{"compound": "orthorhombic Ti2S3Te", "space_group": "Pmn21", "method": "rVV10", "conventional cell volume (12 atoms) [Å³]": 270.7, "volume per atom [Å³]": 22.56}
{"compound": "Mg2La3In4", "space_group": "C2/m", "method": "PET-MAD-S 1.6 (machine-learned potential)", "conventional cell volume [Å³]": 503.6, "number of atoms in the cell": 18, "volume per atom [Å³]": 27.98}
{"compound": "Ru2MoSi6", "space_group": "I4/mmm", "method": "r²SCAN", "conventional cell volume (Z = 2) [Å³]": 236.5}
{"compound": "rhombohedral Ra2PBr", "space_group": "R-3m", "method": "r2SCAN+rVV10", "conventional cell volume (hexagonal axes) [Å³]": 483.6, "number of formula units Z": 3}